Computed values

Compound  Space group  Functional  net spin moment [μ_B/atom]
BaAl2O4  P63  r2SCAN meta-GGA  0.00